{"compound": "RuIrAgCu", "space_group": "P3m1, no. 156", "method": "PBEsol", "directionally averaged resistivity–mean free path product [10⁻¹⁶ Ω m²]": 7.283, "basal-plane resistivity scaling figure of merit (ρ0λ) [10⁻¹⁶ Ω m²]": 5.891, "c-axis resistivity scaling figure of merit (ρ0λ) [10⁻¹⁶ Ω m²]": 13.80, "ν_VRH": 0.321, "isotropic aggregate VP [km s⁻¹]": 4.947, "aggregate shear-wave velocity VS [km s⁻¹]": 2.538}
{"compound": "epsilon-titanium hydride", "space_group": "I4/mmm, no. 139", "method": "PBEsol", "directionally averaged resistivity–mean free path product [10⁻¹⁶ Ω m²]": 14.88, "basal-plane resistivity scaling figure of merit (ρ0λ) [10⁻¹⁶ Ω m²]": 15.70, "c-axis resistivity scaling figure of merit (ρ0λ) [10⁻¹⁶ Ω m²]": 13.46, "ν_VRH": 0.420, "isotropic aggregate VP [km s⁻¹]": 6.837, "aggregate shear-wave velocity VS [km s⁻¹]": 2.544}
{"compound": "TaNbSi", "space_group": "P3m1", "method": "PBEsol", "directionally averaged resistivity–mean free path product [10⁻¹⁶ Ω m²]": 12.63, "basal-plane resistivity scaling figure of merit (ρ0λ) [10⁻¹⁶ Ω m²]": 11.25, "c-axis resistivity scaling figure of merit (ρ0λ) [10⁻¹⁶ Ω m²]": 16.71, "ν_VRH": 0.394, "isotropic aggregate VP [km s⁻¹]": 4.796, "aggregate shear-wave velocity VS [km s⁻¹]": 2.009}
{"compound": "hexagonal nickel selenide", "method": "r2SCAN", "directionally averaged resistivity–mean free path product [10⁻¹⁶ Ω m²]": 9.402, "basal-plane resistivity scaling figure of merit (ρ0λ) [10⁻¹⁶ Ω m²]": 12.42, "c-axis resistivity scaling figure of merit (ρ0λ) [10⁻¹⁶ Ω m²]": 6.329, "ν_VRH": 0.404, "isotropic aggregate VP [km s⁻¹]": 4.610, "aggregate shear-wave velocity VS [km s⁻¹]": 1.853}